Calculated properties

CaMgNiH4 (P2_13) was studied in r2SCAN+rVV10, where its unit cell volume equals 296.5 Å³ and its number of atoms in the cell equals 28.